Simulation summary

Task: estimate the DFT-r2SCAN result for tetragonal WBe3N4 in I-42m.
Answer: total magnetic moment 0.00 μB per formula unit